{"formula": "Au3SrGe", "sg": "#129", "xc": "DFT-r2SCAN", "Fermi-level density of states [per eV per atom]": 0.43}
{"formula": "PtYCsTe3", "sg": "#11", "xc": "r2SCAN+rVV10", "Fermi-level density of states [per eV per atom]": 0.041}
{"formula": "Am", "sg": "P63/mmc", "xc": "DFT-r2SCAN", "Fermi-level density of states [per eV per atom]": 1.02}
{"formula": "NbTiCAs", "sg": "#187", "xc": "DFT-r2SCAN", "Fermi-level density of states [per eV per atom]": 0.24}
{"formula": "GaIrNiNb", "sg": "#119", "xc": "DFT-r2SCAN", "Fermi-level density of states [per eV per atom]": 0.13}
{"formula": "Sr2Bi3", "sg": "Pnna", "xc": "r2SCAN+rVV10", "Fermi-level density of states [per eV per atom]": 0.26}
{"formula": "Ag2CuPd", "sg": "#123", "xc": "DFT-r2SCAN", "Fermi-level density of states [per eV per atom]": 0.33}
{"formula": "La2Pd3Ge4Si", "sg": "P-4m2", "xc": "DFT-r2SCAN", "Fermi-level density of states [per eV per atom]": 0.38}
{"formula": "Sn2PtMg2", "sg": "#2", "xc": "DFT-r2SCAN", "Fermi-level density of states [per eV per atom]": 0.35}
{"formula": "cubic perovskite Rh3ScB", "xc": "DFT-r2SCAN", "Fermi-level density of states [per eV per atom]": 0.68}
{"formula": "Ir2RhNiLa6", "sg": "#146", "xc": "DFT-r2SCAN", "Fermi-level density of states [per eV per atom]": 0.70}
{"formula": "CuPd8Sr3", "sg": "#160", "xc": "DFT-r2SCAN", "Fermi-level density of states [per eV per atom]": 0.51}